First-principles data

KAlP<sub>4</sub>O<sub>12</sub> (space group C2/m), p-type conduction
functional: HSE06+SOC
remark: The holes are so heavy that they may hop rather than move in bands, which the calculation assumes
thermopower S with 1e+18 carriers/cm³ at 600 K: 744 uV/K
thermopower S with 1e+19 carriers/cm³ at 600 K: 546 uV/K
thermopower S with 1e+20 carriers/cm³ at 600 K: 347 uV/K
thermopower S with 1e+21 carriers/cm³ at 600 K: 148 uV/K